{"compound": "orthorhombic perovskite LaInO3", "method": "r2SCAN+rVV10", "conventional cell volume [Å³]": 279.2, "number of formula units Z": 4}
{"compound": "HoAu4", "space_group": "I4/m", "method": "r²SCAN", "conventional cell volume [Å³]": 189.2, "number of formula units Z": 2, "volume per atom [Å³]": 18.92}
{"compound": "AgSO3F", "space_group": "C2/m", "method": "SevenNet-l3i5+D3(BJ) (machine-learned potential)", "conventional cell volume [Å³]": 350.4, "number of formula units Z": 4}
{"compound": "Ta3Ru2", "space_group": "P4/mmm", "method": "SevenNet-l3i5 (machine-learned potential)", "conventional cell volume [Å³]": 164.9, "number of formula units Z": 2}
{"compound": "AgGeAs", "space_group": "P42/mmc", "method": "PET-OMAD-S (machine-learned potential)", "conventional cell volume [Å³]": 131.8, "number of formula units Z": 2}
{"compound": "Cu2CdSiS4", "space_group": "I-42m", "method": "PET-OMAD-S (machine-learned potential)", "conventional cell volume (Z = 2) [Å³]": 298.3}
{"compound": "Al2SbAs", "space_group": "P-4m2", "method": "PET-OMAD-S (machine-learned potential)", "conventional cell volume [Å³]": 103.6, "number of formula units Z": 1, "volume per atom [Å³]": 25.90}
{"compound": "Sr2TiPd4Sb3", "space_group": "P-4m2", "method": "r²SCAN", "conventional cell volume (Z = 1) [Å³]": 225.1}
{"compound": "InN", "space_group": "F-43m", "method": "SCAN+rVV10", "conventional cell volume [Å³]": 124.1, "number of formula units Z": 4}
{"compound": "BaGe7As6P6", "space_group": "P-1", "method": "r²SCAN", "conventional cell volume [Å³]": 463.1, "number of atoms in the cell": 20}
{"compound": "Sr12MgZn5", "space_group": "Immm", "method": "r²SCAN", "conventional cell volume [Å³]": 1430, "number of formula units Z": 2}
{"compound": "TaNbN2", "space_group": "P63mc", "method": "r²SCAN", "conventional cell volume [Å³]": 85.76, "number of formula units Z": 2}